Calculated properties

- AlGaN2 (P4/mmm, #123): r2SCAN unit cell volume (4 atoms) 35.34 Å³
- Ba4Cu3O6(O2) (Cmcm): r²SCAN+U+rVV10 cell volume (Z = 4) 978.6 Å³
- Cs2NbRbSe4 (P2_12_12_1, #19): HSEsol volume of the conventional unit cell 1191 Å³, number of atoms in the cell 32
- BaHf2O6Sr (Pm, #6): r2SCAN unit cell volume 206.5 Å³, number of atoms in the cell 10, volume per atom 20.65 Å³
- LiSc2NbN4 (Fmm2): r²SCAN+D3(BJ) unit-cell volume 344.6 Å³, number of formula units Z 4
- C2N2S2Zn (C2/c, #15): PET-OMAD-S (machine-learned potential) unit cell volume 487.1 Å³, number of atoms in the cell 28
- C15 Zn2Zr (Fd-3m, #227): PBE volume of the conventional unit cell 405.6 Å³, number of formula units Z 8
- B4C2Co3RhY2 (C222, #21): MACE-MPA-0 (machine-learned potential) conventional cell volume 266.7 Å³, number of atoms in the cell 24, volume per atom 11.11 Å³
- InMg2Si (P2_1/m, #11): r2SCAN volume of the unit cell (Z = 2) 168.2 Å³
- AuCoFe2 (Pmmm, #47): PBE unit cell volume 53.05 Å³, number of formula units Z 1
- La2O5Sn2 (P2_1/m, #11): r²SCAN+rVV10 cell volume 315.9 Å³, number of formula units Z 2
- AsSbSr2Zn (Cmc2_1, #36): r²SCAN+D4 cell volume V 596.6 Å³, number of atoms in the cell 20, volume per atom 29.83 Å³
- Rb3Sb10Sn6TlZn7 (R3c, #161): HSE06 unit cell volume (hexagonal axes) 5022 Å³, number of atoms in the cell 162, volume per atom 31.00 Å³
- Li2Sn2BrCl5 (P1): LDA unit cell volume 228.8 Å³, number of formula units Z 1
- GeHfSi3Ti (C2, #5): PBEsol cell volume 182.8 Å³, number of formula units Z 2
- FePd (R-3m, #166): MEAM (force field) cell volume (hexagonal axes, 6 atoms) 82.11 Å³, volume per atom 13.69 Å³
- CdPt (P4/mmm): MACE-MPA-0 (machine-learned potential) volume of the conventional unit cell (Z = 1) 35.10 Å³
- Ag2PdAl3 (P3m1): MACE-MPA-0 (machine-learned potential) cell volume V 98.81 Å³, number of formula units Z 1
- Ni2InGa5 (Immm): r2SCAN unit cell volume 251.4 Å³, number of formula units Z 2, volume per atom 15.71 Å³
- Be2CuInTe4 (I-42m, #121): HSE06 unit cell volume (16 atoms) 420.6 Å³
- AsBiCs3K3 (P-6m2, #187): PBE volume of the conventional unit cell (8 atoms) 398.8 Å³
- GaN5Sc4 (I-4m2, #119): PET-OMAD-S+D3(BJ) (machine-learned potential) cell volume (20 atoms) 266.1 Å³
- GaInO3 (R32): MACE-MPA-0 (machine-learned potential) unit-cell volume (hexagonal axes, Z = 6) 346.5 Å³
- BrI3ORbTa (P1, #1): rVV10 unit cell volume 225.7 Å³, number of atoms in the cell 7, volume per atom 32.25 Å³
- orthorhombic O4Pb3 (Pbam, #55): r²SCAN+rVV10 unit cell volume 506.2 Å³, number of atoms in the cell 28
- O3SnSr (Imma, #74): PET-MAD-S 1.6 (machine-learned potential) conventional cell volume (20 atoms) 265.4 Å³
- Co2Cu3Fe3 (Pm, #6): r2SCAN unit cell volume 92.21 Å³, number of formula units Z 1
- AgAuCF6 (P-1): r²SCAN+rVV10 conventional cell volume 949.0 Å³, number of atoms in the cell 72
- B8Fe4NiPd3 (Cm, #8): r2SCAN unit cell volume 277.0 Å³, number of atoms in the cell 32
- C6Cr3Nb2Ta (P-6, #174): PBEsol cell volume V 127.1 Å³, number of formula units Z 1
- Al2O7V2 (C2/c, #15): PBEsol unit cell volume (44 atoms) 496.4 Å³
- AlH8N4Rb (P4/n, #85): r²SCAN+rVV10 conventional cell volume 266.3 Å³, number of formula units Z 2, volume per atom 9.510 Å³